DFT results

DFT-r2SCAN run on LiNi3O6 (C2/m, #12) finished: cell volume = 198.8 Å³, number of atoms in the cell = 20
DFT-r2SCAN run on WSi2 (Fm-3m, #225) finished: cell volume (Z = 4) = 200.5 Å³
SevenNet-l3i5 (machine-learned potential) run on PdPt3Si8 (Pm-3m, #221) finished: cell volume = 193.8 Å³, number of formula units Z = 1, volume per atom = 16.15 Å³
MS0 run on TiGeSi (Cmmm, #65) finished: cell volume = 180.5 Å³, number of atoms in the cell = 12
DFT-r2SCAN run on AgHgO2 (P21/c, #14) finished: cell volume (Z = 2) = 121.3 Å³
r²SCAN+rVV10 run on TiSnSi2Se6 (P-31c, #163) finished: cell volume = 495.4 Å³, number of formula units Z = 2
DFT-PBE run on Li6MnCl8 (Fm-3m, #225) finished: cell volume (Z = 4) = 1110 Å³, volume per atom = 18.50 Å³
r²SCAN+rVV10 run on C9H18CoN3OS2 (P-1) finished: cell volume (68 atoms) = 585.5 Å³